DFT results

| Crystal | Space group | System | Theory | Remark | Result |
|---|---|---|---|---|---|
| Zr6CCl14 | Cmce | - | r2SCAN shifted to the HSE06 gap | - | refractive index extrapolated to infinite wavelength 2.43; electronic dielectric constant 5.90; real refractive index (589 nm) 3.17; birefringence Δn at long wavelengths 0.064; birefringence (λ = 589 nm) 0.444; threshold energy for direct absorption of 1 per micrometer 1.99 eV |
| Pd4Pt2B | Fddd | - | r²SCAN | - | bulk modulus B 195 GPa |
| BiSbS3 | R3m | - | r²SCAN | - | modulus of elasticity in shear 15 GPa; Young's modulus 37 GPa |
| KBa2NpS5 | Immm | - | HSE | - | computed minimum vertical gap between the valence and conduction bands 1.49 eV |
| C9H3DyO6 | P4322 | - | r2SCAN+rVV10 | 4f levels left out | computed minimum vertical gap between the valence and conduction bands 3.97 eV |
| Mg6AgGa3 | P21/m | - | r²SCAN | - | plasma frequency ωp 4.79 eV; square root of the mean-square Fermi velocity 7.35 ×10⁵ m/s; bulk resistivity × electron mean free path 17.0 ×10⁻¹⁶ Ω m²; minimum unscreened plasma frequency 4.25 eV; maximum plasma frequency 5.16 eV; product of bulk resistivity and mean free path (ρ0λ) along the optimal axis 14.6 ×10⁻¹⁶ Ω m² |
| ScPSe4 | C2/m | at 600 K | r2SCAN+rVV10 | - | upper cut-off frequency enclosing 50% of the integrated spectral thermal conductivity κ(ω) for 100 nm grains 41 cm-1; upper cut-off frequency enclosing 90% of the integrated spectral thermal conductivity κ(ω) for 100 nm grains 134 cm-1 |
| Zr4NiCu | Cmmm | - | optPBE-vdW | - | E_form -0.22 eV per atom |
| ScAl7N8 | Cm | electrons | HSE06 + spin-orbit coupling | - | 600 K Seebeck coefficient when doped to 1e+18 carriers per cubic centimeter -434 μV K⁻¹; 600 K Seebeck coefficient when doped to 1e+19 carriers per cubic centimeter -242 μV K⁻¹; 600 K Seebeck coefficient when doped to 1e+20 carriers per cubic centimeter -94 μV K⁻¹ |
| Cu2P3O10 | P21/m | - | r²SCAN | - | stiffness coefficient c44 27.1 GPa; stiffness coefficient c55 39.8 GPa; stiffness coefficient c66 57.8 GPa; stiffness coefficient c15 31.2 GPa; stiffness coefficient c35 23.7 GPa |
| NaLi2Co(CO3)(PO4) | P21 | - | r2SCAN+U shifted to the HSE06 gap | - | refractive index extrapolated to infinite wavelength 1.62; electronic dielectric constant 2.62; real refractive index (589 nm) 1.63; birefringence Δn at long wavelengths 0.082; birefringence (λ = 589 nm) 0.086; reciprocal dispersive power 61 |
| CsKSn2O3 | R-3m | - | HSE06+D3 | - | cell volume per atom 22.9 Å3/atom |
| AgInTeSe | I212121 | temperature: 600, bands: hse06, carriers: electrons, doping: 19 | r2SCAN's bands fitted to HSE06's (with spin-orbit coupling) | - | bandgap of the input band structure (HSE06 with SOC) 0.81 eV |
| AgCu2TaSe4 | P-42m | at 300 K | r2SCAN+rVV10 | - | median phonon MFP for thermal transport 100 nm; median group velocity of heat-carrying phonons 1.6 km s⁻¹; median relaxation time τ of the heat carriers 57 ps |
| Rh2TeSeBr2 | Cm | - | r2SCAN+rVV10 | - | electron effective mass at 13° from the c axis 0.29 mₑ; electron effective mass along b 0.57 mₑ; electron effective mass at 13° from the normal to the bc plane 1.1 mₑ |
| beta-Ga2O3 | - | pair made of titanium at the gallium position and beryllium at the gallium position (Ti_Ga–Be_Ga) | HSE | the host may rearrange around Be_Ga–Ti_Ga(+2) | association energy (positive = bound) for (Be_Ga–Ti_Ga) (q = +2) formed from Be_Ga (q = +1) + Ti_Ga (q = +1) -0.17 eV |
| Sr2SnO2Se2 | C2/m | - | r²SCAN | - | effective hole mass along the crystallographic c axis 0.40 mₑ; mh* (∥ b) 2.2 mₑ; mh* normal to the bc plane 10 mₑ |
| Gd2GeBr2 | P-3m1 | - | r2SCAN+rVV10 | - | relaxation strain of the exfoliated layer 0.0 %; interlayer d-spacing of the bulk 9.82 Å; distance of closest approach between atoms of different layers 3.92 Å |
| MnFeW2P4 | P-6m2 | 2:2 superlattice | GGA-PBEsol | - | D(E) averaged from about 0.4 eV below to about 0.4 eV above EF 0.599 states/eV per atom; near-EF spin polarization -7.42 %; largest local magnetic moment (spin contribution) 1.641 μB |
| VO | Pmmn | - | HSE | - | computed minimum vertical gap between the valence and conduction bands 3.59 eV |
| LaAu2AlGe | P4/nmm | neutral missing aluminum atom (v_Al), at the Al-rich extreme | r²SCAN | - | formation energy E_f 2.28 eV |
| BaV4C4 | P-42m | - | r²SCAN | - | cell volume per atom 14.3 Å3/atom |
| LuBiO3 | C2/c | - | r²SCAN | - | cell volume per atom 15.5 Å3/atom |
| Pb3Mn2PaO9 | P-3m1 | - | HSE | - | computed minimum vertical gap between the valence and conduction bands 0.55 eV |
| a-Se60Sb24Ge16 | - | - | r2SCAN+rVV10 | a learned potential made the glass | mass per unit volume 4.819 g/cc; Young's modulus 17.054 GPa; mean coordination number ⟨r⟩ 2.600; bond length (mean) 2.531 Å; energy of formation from the elements -0.185 eV per atom |
| LaPdPtAl | R3m | - | r²SCAN | - | magnitude of the Pd quadrupole coupling constant 144 MHz; position of the highest-frequency peak in the palladium NQR spectrum 43.2 MHz; aluminum electric field gradient (Vzz) 3.49 ×10²¹ V/m²; ηQ(Al) 0.00; magnitude of the Al quadrupole coupling constant 12.4 MHz; position of the highest-frequency peak in the aluminum NQR spectrum 3.71 MHz |
| Ag2TeI4 | I4/m | +1.6% biaxial strain in the (100) plane | GFN1-xTB (tight binding) | - | cell volume per atom 36.2 Å3/atom |
| Y3Cu3SeS5 | P31m | - | GGA-PBEsol | - | E_form -1.41 eV per atom |
| La3YO6 | R-3 | nitrogen at the oxygen position (N_O), at (0.03, 0.21, 0.41), Wyckoff 18f | HSE | further charges may be stable | ε(+2/0) − Ev 1.72 eV; Ec − ε(+2/0) 3.66 eV; ε(0/−1) − Ev 2.30 eV; Ec − ε(0/−1) 3.08 eV |
| Co2NiAl4 | R-3m | - | r²SCAN | - | plasma frequency ωp 4.28 eV; square root of the mean-square Fermi velocity 4.85 ×10⁵ m/s; bulk resistivity × electron mean free path 13.8 ×10⁻¹⁶ Ω m²; minimum unscreened plasma frequency 2.20 eV; maximum plasma frequency 5.00 eV; product of bulk resistivity and mean free path (ρ0λ) along the optimal axis 10.2 ×10⁻¹⁶ Ω m² |
| Na2Ba4Ru2O11 | Amm2 | - | r2SCAN shifted to the HSE06 gap | - | a-axis refractive index at 589 nm 2.38; refractive index along the b axis at 589 nm 2.53; c-axis refractive index at 589 nm 2.36 |
| K3NpO2F5 | I41/a | - | r2SCAN+U | - | depth of the other spin channel's band edge below the valence band maximum 0.68 eV; E_CBM(opposite spin) − E_CBM 0.29 eV |